Computed values

Sr2PdPtAg2Ge4 (C222) by vdW-DF3-opt1 -> formation energy from the elements -0.55 eV atom⁻¹
Ba$_2$PdGa$_3$ (Fmmm) by r²SCAN -> volume-normalized absorption cross section of a small nanosphere in water (400–700 nm) 31 μm²/μm³, volume-normalized absorption cross section of a small nanosphere in water (700–1350 nm) 4.9 μm²/μm³
H₂I₅Mn (#1) by HSE -> maximum magnitude of the atomic-sphere moment μ(Mn) 4.48 μB, maximum magnitude of the atomic-sphere moment μ(I) 0.22 μB
2H epsilon-GaSe by r²SCAN+rVV10 -> magnetic moment 0.00 μ_B/atom
ZnCdHg2SeTe3 (Pmm2) by HSE -> lowest ω$_{opt}$(Γ) (< 0 if imaginary) 25.57 cm^-1
AgNa$_2$LaI$_6$ (R3) by HLE17 (remark: doubtful) -> reciprocal of the direction-averaged inverse hole effective mass 3.425 m0
Mg2Ga4O2S5Cl2 (P3m1) by r²SCAN+rVV10 -> crystallographic density D$_x$ 3.36 g/cm^3, energy relative to competing phases 89 meV/atom, cohesive energy 4.07 eV atom⁻¹
ZnAl$_2$Se$_2$S$_2$ (C2), CB electrons by r²SCAN + spin-orbit coupling -> Seebeck coefficient α for a doping density of 1e+18/cm³ at 900 K -536 uV/K, Seebeck coefficient α for a doping density of 1e+19/cm³ at 900 K -343 uV/K, Seebeck coefficient α for a doping density of 1e+20/cm³ at 900 K -188 uV/K, Seebeck coefficient α for a doping density of 1e+21/cm³ at 900 K -100 uV/K
ScPtP (F$\bar{4}$3m) by MACE-MPA-0 (machine-learned potential) -> atomic volume 17.8 Å3/atom
BaIrAuGa$_2$ (P4/mmm) by r²SCAN -> ρλ product along the least favorable axis 52.9 ×10⁻¹⁶ Ω m²
KCaBeF$_5$ (C2/c) by r²SCAN -> formation energy from the elements -3.65 eV atom⁻¹
Sr$_2$RhZnN (P4/mmm) by r²SCAN (remark: metallic, and in good metals electrons carry most of the heat) -> bulk-to-shear modulus ratio 1.85, longitudinal speed of sound 4.64 km s⁻¹, sound velocity v$_T$ (shear mode) 2.60 km s⁻¹, Debye velocity 2.90 km s⁻¹, Debye temperature (Θ$_D$) 308 K, minimum lattice thermal conductivity 0.70 W/m·K
BaSrAg4S4 (C2/m) by HSE12 -> reciprocal of the direction-averaged inverse hole effective mass 0.451 m0, G$_{VRH}$ 25.51 GPa, Young's modulus (Voigt–Reuss–Hill average) 66.36 GPa, maximum phonon frequency at Γ (simulation cell) 263.6 cm^-1, mixing enthalpy with respect to P$\bar{3}$m1 SrAg$_2$S$_2$ and P$\bar{3}$m1 BaAg$_2$S$_2$ 5.935 meV/atom, Poisson's ratio from the Hill-averaged bulk and shear moduli 0.301
α-ferrous molybdate, bismuth substitutional on iron (Bi(Fe)) (site 1 of 2), 1 out of 4 by LDA (remark: doubtful: it includes the strain energy of another functional's geometry) -> ΔE$_{sub}$ 2.07 eV
Zr$_{30}$NiIn$_4$CBi$_{18}$(10$\bar{1}$2) slab (P31m), spin-restricted by r²SCAN -> surface energy γ 1.20 J/m^2
Ag$_2$NCl$_3$ (C2/m) by r²SCAN + spin-orbit coupling -> r²SCAN bandgap including SOC 0.19 eV
CoGeAs(100) slab (P2$_1$/c) by r²SCAN -> surface energy γ 1.12 J/m^2
Nb$_{14}$MoPt (P4/mmm) by r²SCAN -> unscreened free-electron (Drude) plasma energy 6.48 eV, minimum unscreened ħω_p over polarizations 6.37 eV, position of the lowest plasmon resonance 11.31 eV, quasi-static Q$_{LSPR}$ (−ε$_1$/ε$_2$) at 633 nm 0.36, total solar absorptance of an opaque surface 31 %, visible light transmittance of a 10 nm film 17 %
Sr16Ge7O29(CO3) (P1), no spin by r²SCANh -> calculated electronic band gap 4.25 eV
ordered Mg$_{0.25}$Cd$_{0.75}$Te(102) slab (I$\bar{4}$2m), terminated by MgCd$_3$Te$_4$ over MgCd$_3$Te$_4$ by r²SCAN+rVV10 -> surface energy γ 0.40 J/m^2
ZnIn5Te8 (C2) by r²SCAN+rVV10 -> DOS at the Fermi level (SOC included) 0.38 per eV per atom
Y2CuAuO4 (P-6m2), at 300 K by r²SCAN -> cubic anharmonic force as a percentage of the harmonic force at classical thermal displacements 19, percent of heat-carrying phonon scattering due to four-phonon processes 12, percentage contribution of tunneling to thermal conductivity 1
C$_{12}$H$_{19}$BiCl$_2$N$_2$ (P$\bar{1}$) by r²SCAN shifted to the HSE06 gap + spin-orbit coupling -> static refractive index n(0) 1.78, clamped-ion dielectric permittivity ε(∞) 3.17, index of refraction n for 589 nm light 1.83, Δn (long-wavelength limit) 0.108, refractive-index anisotropy at 589 nm 0.122, Abbe number V$_d$ 22
CsRb$_3$K$_2$F$_6$ (C2/m) by r²SCAN -> mean Bader charge on cesium atoms 0.89 e, mean Bader charge on rubidium atoms 0.88 e, mean Bader charge on potassium atoms 0.88 e, mean Bader charge on fluorine atoms -0.88 e